* Rb2LiMoF6 (rubidium lithium molybdenum fluoride) (Fm-3m): PET-OMat-S (machine-learned potential) frequency of the lowest Γ-point optical mode (negative values denote imaginary frequencies) 88.35 cm^-1